First-principles data

Q: What does GGA-PBEsol give for InGa$_2$Al$_2$As$_5$ (Cm, #8) (remark: doubtful)?
A: The average ε$_∞$ is 12.20 and the n$_∞$ (orientational average) is 3.492.

Q: What does r2SCAN+D4 give for BaCa2I2Br4 (C2)?
A: The average ε$_∞$ is 3.088 and the n$_∞$ (orientational average) is 1.757.

In the lab, HgS (P3221) shows an electronic permittivity of 7.9 (α, along c) and a refractive index of 2.85 (red, hexagonal, at 589 nm, lower of two listed values).
Task: estimate the GGA-PBEsol result for α-HgS (remark: doubtful).
Answer: average ε$_∞$ 9.203, isotropic average of the lattice thermal conductivity tensor at 300 K 0.725 W/m·K, lattice thermal conductivity perpendicular to the c axis at 300 K 0.604 W/m·K, κ$_L$ along the c axis at 300 K 0.967 W/m·K, average κ$_L$ at 300 K (isotopically pure) 0.727 W/m·K and n$_∞$ (orientational average) 3.034